Calculated properties

| formula | space group | theory | remark | result |
|---|---|---|---|---|
| SrIrO<sub>3</sub> | No. 167 | r2SCAN meta-GGA | - | field gradient Vzz (Sr) 5.33 ×10²¹ V/m²; field gradient's asymmetry (Sr) 0.00; quadrupole coupling size (Sr) 39.3 MHz; highest NQR line (Sr) 6.55 MHz; field gradient Vzz (O) 13.3 ×10²¹ V/m²; field gradient's asymmetry (O) 0.08 |
| amorphous Hf72Sr28 oxynitride with 29% N | - | r2SCAN+rVV10 | a learned potential made the glass | mean Born charge (Hf) 4.48 e; mean Born charge (N) -3.02 e; mean Born charge (O) -2.49 e; mean Born charge (Sr) 2.62 e |